{"formula": "tetragonal UBa2S6", "sg": "P4_2/nmc", "xc": "r²SCAN+rVV10", "hole effective mass in the ab plane [m_e]": 1.9}
{"formula": "CrAlMnO4 spinel", "sg": "Imma", "case": "(1 1 0) face, a half-occupied layer of Mn termination above 2 O", "xc": "r²SCAN+U", "bulk CBM minus lowest unoccupied surface-state energy [eV]": 0.56, "mean tensile surface stress (τ11 + τ22)/2 [N/m]": 1.5}
{"formula": "orthorhombic C4H4AgF4N2NbO", "sg": "Cmce", "xc": "r²SCAN with spin–orbit coupling", "spin splitting ΔEVB [meV]": 0.00, "valence-band linear Rashba/Dresselhaus spin-splitting coefficient [eV Å]": 0.00, "spin-orbit-induced spin splitting in the conduction band [meV]": 0.00, "spin-splitting coefficient α for conduction electrons [eV Å]": 0.00}
{"formula": "ScV2O6", "sg": "Cm", "case": "at 300 K", "xc": "r²SCAN+U", "lattice heat conductivity [W/m·K]": 2.8, "isotopically pure κph [W/m·K]": 2.8, "lattice thermal conductivity at a grain size of 100 nm [W/m·K]": 2.5, "thermal diffusivity of the lattice [mm²/s]": 1.2, "CV per unit volume [MJ/(m³ K)]": 2.27, "mode-heat-capacity-weighted average anharmonic linewidth as a percentage of frequency": 4.2}
{"formula": "tetragonal Mo4W3", "sg": "I4/mmm", "xc": "r2SCAN meta-GGA", "imaginary part of the interband dielectric function at 0.5 eV": 28, "imaginary part of the interband dielectric function at 0.75 eV": 24, "imaginary part of the interband dielectric function at 1 eV": 21, "imaginary part of the interband dielectric function at 1.25 eV": 18, "imaginary part of the interband dielectric function at 1.5 eV": 20, "imaginary part of the interband dielectric function at 2 eV": 30}
{"formula": "monoclinic SnPt2Ba2", "sg": "C2/c", "xc": "r2SCAN meta-GGA", "number of electrons in occupied 5p states per Sn atom": 3.3, "tin 5p band centre (filled states only, Fermi level at zero) [eV]": -2.61}
{"formula": "luzonite-type GaIn3As4", "sg": "P-43m", "xc": "r²SCAN+rVV10", "bulk modulus B0 [GPa]": 63}
{"formula": "tetragonal Pt4NiSr2Si3", "sg": "P-4m2", "xc": "r2SCAN meta-GGA", "magnetization M [μB per atom]": 0.00}